First-principles data

With DFT-r2SCAN, we obtain for the Sr-Ag-Al compound SrAgAl₆ [P4/mmm] a cell volume of 165.4 Å³, a number of formula units Z of 1 and a volume per atom of 20.67 Å³.

With DFT (LDA), we obtain for Cu2InAlTe4 [I-4] a unit cell volume of 440.0 Å³ and a number of formula units Z of 2.

With DFT-PBE, we obtain for In₃Ga₃NSb₅ [Cm] a cell volume V (Z = 2) of 698.8 Å³.

With DFT-HSE06, we obtain for pyrargyrite (Ag3SbS3) [R3c] a volume of the conventional unit cell (hexagonal axes) of 994.6 Å³ and a number of atoms in the cell of 42.